## (110)-oriented defect chalcopyrite ZnGa$_2$Te$_4$ surface, terminated by a half-occupied layer of GaTe$_2$, with Te beneath, from the bulk band edges
r2SCAN+rVV10 results
conduction band minimum below the vacuum level: 4.28 eV

## (100)-oriented CoC$_2$O$_4$·2H$_2$O surface (C2/c), H-terminated, with O beneath, from the bulk band edges
r2SCAN+U+rVV10 results
conduction band minimum below the vacuum level: 2.57 eV

## (001)-oriented AgCrF$_4$ surface (P2$_1$/c), F-terminated, with F and AgCr beneath, from the bulk band edges
HSE06 results
conduction band minimum below the vacuum level: 3.88 eV

## (100)-oriented ordered Cd$_{0.25}$Zn$_{0.75}$Te surface (P$\bar{4}$3m), terminated by a half-occupied layer of Zn, with 2 Te beneath, from the bulk band edges
HSE06 results
conduction band minimum below the vacuum level: 3.43 eV

## (001)-oriented Ba$_2$Pd(PO$_4$)$_2$ surface (C2/m), O-terminated, with O and Ba beneath, from the bulk band edges
r²SCAN results
conduction band minimum below the vacuum level: 3.39 eV

## (010)-oriented monoclinic NaSbS$_2$ surface (C2/c), Na-terminated, with Sb beneath, from the bulk band edges
HSE06 results
conduction band minimum below the vacuum level: 3.11 eV

## (110)-oriented MgBeSi$_2$P$_4$ surface (I$\bar{4}$), P-terminated, with BeSi beneath, from the bulk band edges
HSE06 results
conduction band minimum below the vacuum level: 4.35 eV

## (0001)-oriented ordered WSe$_{0.5}$S$_{1.5}$ surface (P$\bar{6}$m2), Se-terminated, with W beneath, from the bulk band edges
HSE06 results
conduction band minimum below the vacuum level: 3.94 eV

## (001)-oriented RbGd$_2$CuS$_4$ surface (Cmcm), S-terminated, with Gd beneath, from the bulk band edges
r²SCAN results
conduction band minimum below the vacuum level: 3.87 eV

## (010)-oriented YNbO$_4$ surface (P2/c), 5.4 Å film
r²SCAN results
conduction band minimum below the vacuum level: 2.86 eV

## InGa2As2Sb (I-4m2), (100) surface, 4.2 Å film
HSE12 results
conduction band minimum below the vacuum level: 3.72 eV

## (001)-oriented Pb$_3$S$_2$I$_2$ surface (C2/m), 16.2 Å film
HSE06 results
conduction band minimum below the vacuum level: 3.71 eV

## SrCuO$_2$(O$_2$) (P$\bar{1}$), (001) surface plane, O-terminated, with O and SrO beneath, from the bulk band edges
HSE06 results
conduction band minimum below the vacuum level: 3.50 eV

## LaAuSe2 (Pbcm), (110) surface, ending in Se over La, from the bulk band edges
r2SCAN+rVV10 results
conduction band minimum below the vacuum level: 3.63 eV

## (10$\bar{2}$)-oriented Y$_2$Au$_5$F$_{21}$ surface (P2/c), F-terminated, with F and F beneath, from the bulk band edges
r²SCAN results
conduction band minimum below the vacuum level: 6.92 eV

## CdI2-type CoBr$_2$, ultrathin sheet, 1 layer
mTASK results
conduction band minimum below the vacuum level: 4.17 eV